DFT results

Crystal & Symmetry & System & Theory & Remark & Result \\
\hline
Rb2Pb4O7 & P-1 & - & DFT-HSE06 & - & calculated bandgap 1.92 eV \\
amorphous GeAsSe (atomic ratio Ge:As:Se = 42:28:30) & - & - & r2SCAN+rVV10 & a learned potential made the glass & average BEC of As -0.46 e; average BEC of Ge 1.64 e; average BEC of Se -2.06 e \\
WN$_{2}$ & P6$_{4}$22, no. 181 & - & DFT-r2SCAN & - & hydrogenic donor ionization energy E$_{D}$ 9.6 meV; effective donor Bohr radius a$_{D}$ 34.5 Å; total (electronic + ionic) dielectric constant ε$_{0}$ for screening of a point charge 21.7 \\
Tl(SO4)(OH) & P1 & - & DFT-r2SCAN & - & V/N 12.4 Å^3/atom \\
Rb4RuH6 & R-3c & - & DFT-r2SCAN & - & m$_{h}$ (∥ ab) 32 m₀; hole eff. mass (c direction) 1.7 m₀ \\
4H-SiC & - & P–S complex (P$_{Si}$–S$_{C}$) & DFT-r2SCAN & - & (3+/2+) defect level above the top of the valence band 0.90 eV; (2+/1+) defect level above the top of the valence band 1.04 eV \\
Ce$_{3}$ScO$_{4}$Br$_{4}$ & Amm2, no. 38 & - & r2SCAN+rVV10 & - & formation energy -3.15 eV per atom \\
Hf2NiSi2 & Immm & on the lattice of Hf2PdSi2 & DFT-HSE06 & without LO-TO splitting & ω$_{max}$(Γ) 346 1/cm \\
In$_{0.875}$Ga$_{0.125}$As$_{0.8125}$P$_{0.1875}$/InAs$_{0.8125}$P$_{0.1875}$ interface on a (001) In$_{0.875}$Ga$_{0.125}$As$_{0.8125}$P$_{0.1875}$ substrate & - & - & HSE06+SOC & - & CBM of InAs$_{0.8125}$P$_{0.1875}$ relative to In$_{0.875}$Ga$_{0.125}$As$_{0.8125}$P$_{0.1875}$ -0.00377 eV; VBM of In$_{0.875}$Ga$_{0.125}$As$_{0.8125}$P$_{0.1875}$ relative to InAs$_{0.8125}$P$_{0.1875}$ -0.0283 eV; calculated bandgap of In$_{0.875}$Ga$_{0.125}$As$_{0.8125}$P$_{0.1875}$ 0.527 eV; calculated bandgap of InAs$_{0.8125}$P$_{0.1875}$ 0.495 eV \\
Ag$_{2}$Mo$_{2}$O$_{7}$ & P$\bar{1}$, no. 2 & (100) plane strained biaxially by -1% & DFT-r2SCAN & - & E$_{strain}$ 0.709 meV/atom; mean biaxial stress (tension positive) -0.876 GPa \\
Hf$_{2}$MoIr & Fm$\bar{3}$m, no. 225 & - & DFT-r2SCAN & - & ε″ (interband, 0.5 eV) 45; ε″ (interband, 0.75 eV) 30; ε″ (interband, 1 eV) 19; ε″ (interband, 1.25 eV) 14; ε″ (interband, 1.5 eV) 17; ε″ (interband, 2 eV) 23 \\
K$_{2}$SiAs$_{2}$ & Ibam, no. 72 & - & r2SCAN+SOC & - & Seebeck coefficient along a at zero doping and T = 900 K -781 μV/K; intrinsic Seebeck coefficient along the b axis at 900 K -338 μV/K; S$_{c}$ (undoped, 900 K) 51 μV/K \\
Sn$_{2}$P$_{2}$S$_{6}$ & P2$_{1}$/c, no. 14 & - & r2SCAN's bands fitted to HSE06's (with spin-orbit coupling) & - & input bandgap (HSE06+SOC) 2.19 eV \\
beta-AuSe & C2/m, no. 12 & - & DFT-r2SCAN & - & per-atom electron population of the occupied Au(5d) states 9.6; band center ε_5d − E$_{F}$ of occupied Au states -3.83 eV; per-atom electron population of the occupied Se(4p) states 4.3; band center ε_4p − E$_{F}$ of occupied Se states -4.03 eV \\
Rb3Ba2NpSe6 & C2/m & - & r2SCAN+rVV10 & - & first-neighbor distance r(Np–Se) 2.78 Å; first-neighbor distance r(Ba–Se) 3.24 Å; first-neighbor distance r(Rb–Se) 3.38 Å \\
MnIr2Te6 & C2/m & - & DFT-r2SCAN & - & formation energy -0.32 eV per atom \\